Computed values

Formula, Symmetry, Functional, Result
Sr6PtAg5, Cmmm, r2SCAN, unit-cell volume (Z = 2) 685.0 Å³
WSSe, P-6m2, optB88-vdW, unit cell volume 238.3 Å³; number of formula units Z 4